Calculated properties

Q: What does DFT (r2SCAN) give for LaPd2Bi (No. 194)?
A: The density of states at the Fermi level with spin-orbit coupling is 0.47 per eV per atom.

Q: What does DFT (r2SCAN) give for Sc2Pt (P-62m)?
A: The density of states at the Fermi level with spin-orbit coupling is 1.04 per eV per atom and the SOC-corrected cohesive energy is 5.38 eV per atom.

Q: What does DFT (r2SCAN) give for Hf7Bi (No. 139)?
A: The density of states at the Fermi level with spin-orbit coupling is 0.92 per eV per atom.

Task: estimate the DFT (r2SCAN) result for Ti2CrIr (No. 123).
Answer: density of states at the Fermi level with spin-orbit coupling 0.50 per eV per atom and SOC-corrected cohesive energy 5.36 eV per atom

Task: estimate the r²SCAN+rVV10 result for EuBiSb (Cmcm).
Answer: density of states at the Fermi level with spin-orbit coupling 0.47 per eV per atom

Task: estimate the DFT (r2SCAN) result for MnFe14Ir (No. 65).
Answer: density of states at the Fermi level with spin-orbit coupling 0.62 per eV per atom and SOC-corrected cohesive energy 4.65 eV per atom

Task: estimate the DFT (r2SCAN) result for NbW4Si10 (No. 139).
Answer: density of states at the Fermi level with spin-orbit coupling 0.15 per eV per atom and SOC-corrected cohesive energy 5.87 eV per atom

Q: What does DFT (r2SCAN) give for Pt2Cu3Zn3 (No. 47)?
A: The density of states at the Fermi level with spin-orbit coupling is 0.29 per eV per atom and the SOC-corrected cohesive energy is 3.64 eV per atom.